First-principles data

FeMgO3 in R-3, No. 148 by r2SCAN+U => CBM effective mass 8.20 m₀
CdAgLa in P-6m2, No. 187 by r²SCAN => imaginary dielectric function ε2 (interband only) at 0.5 eV 68, imaginary dielectric function ε2 (interband only) at 0.75 eV 64, imaginary dielectric function ε2 (interband only) at 1 eV 43, imaginary dielectric function ε2 (interband only) at 1.25 eV 34, imaginary dielectric function ε2 (interband only) at 1.5 eV 24, imaginary dielectric function ε2 (interband only) at 2 eV 12
InBrCl2 in P-1, No. 2 by r2SCAN+rVV10 shifted to the HSE06 gap => photon energy at which the direct absorption coefficient reaches 1 μm⁻¹ 4.42 eV, calculated absorption onset energy minus bandgap 0.07 eV, photon energy at which the direct absorption coefficient reaches 10 μm⁻¹ 4.82 eV, α_dir(589 nm) 0.00 per μm, ideal solar cell efficiency η (thickness L = 0.5 μm, direct absorption) 0.0 %
Cr4CuSe8 in F-43m, No. 216 by r²SCAN => plasma energy 2.27 eV, rms Fermi velocity ⟨v_F²⟩^(1/2) 3.12 ×10⁵ m/s, λ × ρ0 33.5 ×10⁻¹⁶ Ω m², transport spin polarisation -28 %
Ag2SrSe2 in P-3m1, No. 164 by r²SCAN => G 18 GPa, E-modulus 49 GPa
Sc3MgAl in Cmcm by r²SCAN => stiffness coefficient c11 135 GPa, stiffness coefficient c12 55.3 GPa, stiffness coefficient c13 6.2 GPa, stiffness coefficient c22 76.0 GPa, stiffness coefficient c23 55.5 GPa, stiffness coefficient c33 135 GPa
Fe3O5B in P2/m, No. 10 by r2SCAN+U shifted to the HSE06 gap => real part of the refractive index for E ∥ a at 589 nm 1.57, refractive index along c* at a wavelength of 589 nm 2.15, refractive index at 589 nm for light polarized along b 2.17
AlMg2AgTe4 in I-42m, No. 121, H in an interstitial position (H_i), in the growth environment that most promotes this defect by r2SCAN+rVV10 with HSE06 band edges => defect formation energy of the +1 charge state for EF at the valence band edge 0.75 eV, defect formation energy of the -1 charge state for EF at the valence band edge 3.03 eV
FeON in I4/mmm, No. 139 by r²SCAN => vibrational contribution to the free energy at 50 K 72 meV atom⁻¹, vibrational contribution to the free energy at 100 K 71 meV atom⁻¹, vibrational contribution to the free energy at 200 K 62 meV atom⁻¹, vibrational contribution to the free energy at 298 K 46 meV atom⁻¹, vibrational contribution to the free energy at 600 K -42 meV atom⁻¹, vibrational contribution to the free energy at 1000 K -213 meV atom⁻¹
LiV2O5 in Pnma by r2SCAN+U => electron effective mass along [010] 9.8 m₀, me* along a 29 m₀, conduction-band effective mass along c 37 m₀
monoclinic ZrO2, Ti–Sc complex (Ti_Zr–Sc_Zr) by PBE0 (remark: the host may rearrange around Sc_Zr–Ti_Zr(+1); the host may rearrange around Sc_Zr–Ti_Zr(+2)) => transition level ε(+1/+2) measured from the VBM 0.69 eV
CaH4C4O6 in C2221 by r²SCAN => rms displacement u_rms of C along [100] at T = 298 K 0.102 Å, square root of the b-axis mean-square displacement of C at 298 K 0.083 Å, square root of the c-axis mean-square displacement (MSD) of C at 298 K 0.111 Å, rms displacement u_rms of O along [100] at T = 298 K 0.114 Å, square root of the b-axis mean-square displacement of O at 298 K 0.092 Å, square root of the c-axis mean-square displacement (MSD) of O at 298 K 0.154 Å
SrNi4O8 in R-3m by HSE => calculated VBM–CBM gap 1.7 eV
Al3Li4Ge3O12Cl in P-43n, No. 218 by r²SCAN => frequency of the strongest IR mode 815 cm⁻¹, intensity of the strongest infrared line 5266 km/mol, total IR intensity 12062 km/mol, frequency of the highest polar LO mode 908 cm⁻¹
K3Hg4 in Immm by r²SCAN => atomic volume 37 Å3/atom
C18H24Cl2N4O2 in P-1, No. 2 by r2SCAN + spin-orbit coupling => spin-orbit-induced spin splitting in the valence band 0.00 meV, valence-band spin-splitting coefficient α 0.00 eV Å, SOC-induced conduction-band spin splitting 0.00 meV, conduction-band spin-splitting coefficient α 0.00 eV Å